r2SCAN+D3(BJ)-ATM predicts that the La3Cu2Sn2 (100) surface in Immm, no. 71 (6.6 Å film) (remark: doubtful: it includes the strain energy of another functional's geometry) has an E_surf of 1.26 J/m².
r2SCAN+rVV10 gives Rb4Ce3ScSe8 in R-3m, no. 166 a μ0M of 0.069 T.
r2SCAN predicts that Hf3Au2Al4 in C2/m, no. 12 (remark: metallic, and in good metals electrons carry most of the heat) has a bulk/shear modulus ratio of 1.86, a longitudinal sound velocity of 4.69 km/s, a vt of 2.62 km/s, an average speed of sound of 2.92 km/s, a Debye temperature (ΘD) of 333 K and a lower limit of lattice thermal conductivity of 0.81 W m⁻¹ K⁻¹.
HSE06 with spin–orbit coupling predicts that n-type conduction in ordered SrHf0.75Zr0.25O3 in P-1, no. 2 has a max. power factor/τ (Seebeck magnitude ≥ 100 μV/K, T = 300 K) of 8.8 ×10¹⁰ W/(m K² s).
r2SCAN predicts that YAu2Zn2 in I4/mmm has a theoretical fundamental gap including spin–orbit effects of 0.00 eV.
PBEsol+U gives La2CuRuO6 in C2/m, no. 12 a low-frequency dielectric constant of 23.6.
SevenNet-l3i5 (machine-learned potential) predicts that Fe3Co3Pt2 in Fmmm, no. 69 has an incompressibility of 246 GPa.
r2SCAN predicts that Mg2V2O7 in C2/m, no. 12 has a shear modulus G of 45.1 GPa, an E of 119 GPa, a Poisson's ratio ν of 0.32, a calculated density of 3.29 g/cc, a bulk modulus B of 111 GPa and an AU of 0.42. Experiment gives Mg2V2O7 (phase not stated) a density of 3.1 g/cm³ (298 K).
r2SCAN with HSE06 band edges predicts that N on O's site in Ca2(C2O4)Cl2·2H2O in C2/m (site 8j at 0.11 0.32 0.99) has an emission FWHM at 300 K for hole capture in charge state -1 of 0.75 eV.
r2SCAN+rVV10 gives LaBi2Sb in P4/mmm a density of states at the Fermi level with spin-orbit coupling of 0.68 per eV per atom.
r2SCAN gives SrCoHgGa2 in P4/mmm, no. 123 a DOS near EF (about ±0.2 eV) of 0.593 states/eV per atom.
r2SCAN+rVV10 predicts that NiNTe in P21/c, no. 14 has a bare plasma frequency ωpl of 2.56 eV, an RMS Fermi velocity of 3.48 ×10⁵ m/s, a ρλ of 27.7 ×10⁻¹⁶ Ω m², a lowest free-carrier plasma energy of 0.37 eV, a max. plasma freq. of 3.27 eV and a figure of merit ρλ along the optimal transport axis of 17.1 ×10⁻¹⁶ Ω m².